{"compound": "NaCl-type AsSc", "method": "CHGNet 0.3.0 (machine-learned potential)", "unit cell volume (Z = 4) [Å³]": 168.6, "volume per atom [Å³]": 21.08}